Simulation summary

1. tetragonal BaO₆SrTa₂ (space group P4/mmm): PET-OMat-S (machine-learned potential) volume of the unit cell 137.4 Å³, number of formula units Z 1
2. trigonal Cd₇MgTe₈ (space group P3m1): PET-OMat-S (machine-learned potential) volume of the unit cell 577.7 Å³, number of formula units Z 1, volume per atom 36.11 Å³
3. trigonal Al₂Au₃PdZr₂ (space group P3m1): MACE-MPA-0 (machine-learned potential) volume of the unit cell 146.7 Å³, number of atoms in the cell 8
4. trigonal ordered Cd₀.₅Mg₀.₅S (space group P3m1): PET-OMat-S (machine-learned potential) volume of the unit cell 98.45 Å³, number of atoms in the cell 4
5. Ta3Mo3B4 (space group Amm2): r2SCAN volume of the unit cell (20 atoms) 238.6 Å³
6. tetragonal HfRuTi₄ (space group P4/mmm): TM volume of the unit cell 101.6 Å³, number of formula units Z 1, volume per atom 16.93 Å³
7. scheelite lithium yttrium tetrafluoride: r2SCAN volume of the unit cell (Z = 4) 285.6 Å³
8. rhombohedral AsLi₂Rb (space group R3m): r2SCAN volume of the unit cell (hexagonal axes) 325.1 Å³, number of formula units Z 3
9. AlSnN (space group P3m1): r2SCAN+rVV10 volume of the unit cell 189.0 Å³, number of atoms in the cell 12
10. Rh2MgIn (space group P4/mmm): HSE03 volume of the unit cell (4 atoms) 62.21 Å³, volume per atom 15.55 Å³
11. trigonal C₃TaV₂ (space group P-3m1): r2SCAN volume of the unit cell (Z = 1) 58.38 Å³
12. alpha-germanium(II) telluride: RPBE volume of the unit cell (hexagonal axes) 177.9 Å³, number of atoms in the cell 6
13. Sr3SnTi2O9 (space group P4/mmm): PBE volume of the unit cell (15 atoms) 191.7 Å³, volume per atom 12.78 Å³
14. cubic Li (elemental lithium) (space group Im-3m): PBE0 volume of the unit cell (2 atoms) 41.40 Å³, volume per atom 20.70 Å³
15. cubic Co₇NP (space group F-43m): PBE volume of the unit cell 371.2 Å³, number of atoms in the cell 36
16. triclinic Ag₃AuP₆ (space group P-1): r2SCAN volume of the unit cell (Z = 1) 194.7 Å³
17. Na3Mn3GeO8 (space group C2/m): r2SCAN+U volume of the unit cell (Z = 2) 337.8 Å³, volume per atom 11.26 Å³
18. GdLu2Cd3 (space group P4/mmm): r2SCAN volume of the unit cell (Z = 1) 150.0 Å³
19. Ba2NaOsO6 (space group Fm-3m): PBE volume of the unit cell (40 atoms) 585.3 Å³
20. trigonal MgScZr (space group P3m1): PET-MAD-S 1.6 (machine-learned potential) volume of the unit cell (Z = 1) 71.53 Å³
21. ScGaY2N4 (space group Pm): PBEsol volume of the unit cell 119.6 Å³, number of formula units Z 1
22. θ-tantalum(III) nitride (space group P-6m2): PBE volume of the unit cell 21.84 Å³, number of formula units Z 1
23. BaPtF6 (space group R-3m): r2SCAN volume of the unit cell (hexagonal axes, 24 atoms) 352.6 Å³
24. ZnBe3WN4 (space group R3m): r2SCAN volume of the unit cell (hexagonal axes) 228.1 Å³, number of atoms in the cell 27
25. monoclinic AlGaNi₂S₅ (space group C2/m): r2SCAN+rVV10 volume of the unit cell 2376 Å³, number of formula units Z 16, volume per atom 16.50 Å³
26. tetragonal AgAl₇Sr₂ (space group P4mm): r2SCAN volume of the unit cell 218.7 Å³, number of formula units Z 1
27. K2Pu2Br7 (space group Cmmm): r2SCAN+rVV10 volume of the unit cell 776.4 Å³, number of atoms in the cell 22
28. La2CrCo2Ga5 (space group Ibam): PBE volume of the unit cell 746.0 Å³, number of formula units Z 4
29. tetragonal AgNbO₃ (silver metaniobate) (space group P4/mbm): PBEsol volume of the unit cell 119.2 Å³, number of formula units Z 2
30. tetragonal GeS₄V (space group I4₁md): r2SCAN+D3(BJ) volume of the unit cell (24 atoms) 447.7 Å³
31. Cs(NH3)2Te (space group C2/c): r2SCAN+rVV10 volume of the unit cell (Z = 4) 590.4 Å³, volume per atom 14.76 Å³
32. rhombohedral CoNi (space group R-3m): SevenNet-0 (machine-learned potential) volume of the unit cell (hexagonal axes) 64.59 Å³, number of formula units Z 3